Computed values

triclinic LiSnSe₂ [P-1, triclinic] / r²SCAN / cell volume: 672.5 Å³ / number of atoms in the cell: 24